{"formula": "clinopyroxene ZnSiO₃", "case": "CB electrons", "xc": "HSE06+SOC", "Seebeck coefficient at 900 K (doping 1e+18 per cm³) [μV/K]": -526, "Seebeck coefficient at 900 K (doping 1e+19 per cm³) [μV/K]": -330, "Seebeck coefficient at 900 K (doping 1e+20 per cm³) [μV/K]": -149}